formula, symmetry, case, method, remark, result
ZnAlSbTe, No. 160, "Al vacancy defect, at the defect's most favorable μ limit", r²SCAN+rVV10 with HSE06 band edges, further charges may be stable, formation energy at the VBM for charge state +1 2.28 eV; formation energy at the VBM for charge state 0 3.10 eV; formation energy at the VBM for charge state -1 3.33 eV; formation energy at the VBM for charge state -2 3.87 eV; formation energy at the VBM for charge state -3 5.17 eV
Cu8GaAl2, No. 12, -, DFT (r2SCAN), -, unscreened Drude plasma frequency ħω_p 7.70 eV; minimum unscreened plasma energy over polarizations 7.34 eV; energy of the lowest-lying plasmon 16.58 eV; LSPR quality factor −ε′/ε″ (λ = 633 nm) 1.1; percentage of solar radiation absorbed by an opaque slab 23 %; T_lum (film thickness 10 nm) 36 %
Ba2LaReO6, No. 225, -, DFT (r2SCAN), -, electric field gradient (EFG) V_zz at barium nuclei 0.00 ×10²¹ V/m²; electric field gradient (EFG) V_zz at lanthanum nuclei 0.00 ×10²¹ V/m²; electric field gradient (EFG) V_zz at rhenium nuclei 0.00 ×10²¹ V/m²; electric field gradient (EFG) V_zz at oxygen nuclei 1.10 ×10²¹ V/m²; asymmetry parameter η of the O EFG tensor 0.00; O quadrupolar coupling magnitude 0.683 MHz
SnSiTe3, No. 162, -, r²SCAN+rVV10, -, atomic volume 31.6 Å^3/atom